At the r2SCAN+SOC level, monoclinic ScYCa4Se6 (C2/m) shows a unit cell volume of 586.7 Å³ and a number of formula units Z of 2.
At the r2SCAN level, cubic CoMn2Cr (Fm-3m) shows a unit cell volume of 203.2 Å³ and a number of formula units Z of 4.
At the r2SCAN+rVV10 level, 1T-tantalum ditelluride (P-3m1) shows a unit cell volume (Z = 1) of 82.62 Å³.
According to MACE-MPA-0 (machine-learned potential), Al2BiSbO8 (Immm) has a unit cell volume (24 atoms) of 267.4 Å³.